Calculated properties

LDA gives tetragonal Au (I4/mmm) (remark: doubtful: it relaxed to a cell whose proportions differ from the given one's by over 8%) an average DOS within approximately ±0.4 eV of the Fermi level of 0.268 states/eV per atom, a directionally averaged bare plasma frequency of 9.383 eV and a (ρλ)_avg over directions of 8.098 10⁻¹⁶ Ω m². Experiment gives Au (Fm-3m) a plasma energy of 9 eV (approximate, Drude plasma energy).
r2SCAN+U+rVV10 gives CsCrI3 (Pbcn) an AFM–PM transition temperature TN of 23 K, a magnetic transition temperature (MFA) of 43 K, a Weiss temperature θW of -25 K, a magnon bandwidth of 6.7 meV, a maximum magnon velocity of 2.3 km/s and a magnon velocity (minimum) of 1.4 km/s. In the lab, CsCrI3 (P63/mmc) shows a Néel temperature of 27 K (neutron diffraction) and a Curie-Weiss temperature of -163 K (Curie-Weiss fit 77 to 300 K, magnetic susceptibility).